| Crystal | Symmetry | Method | Result |
|---|---|---|---|
| Pt | #225 | PBE | unit-cell volume (4 atoms) 62.58 Å³ |
| K₂Li₄BiAs (potassium lithium bismuth arsenide) | #25 | PET-MAD-S 1.6 (machine-learned potential) | unit-cell volume 206.1 Å³; number of formula units Z 1; volume per atom 25.77 Å³ |
| InGa5Sb6 | R3 | MS-PBEl | unit-cell volume (hexagonal axes) 1090 Å³; number of formula units Z 3 |
| SrYMgZr₂N₅ | #156 | r2SCAN | unit-cell volume (Z = 1) 139.1 Å³; volume per atom 13.91 Å³ |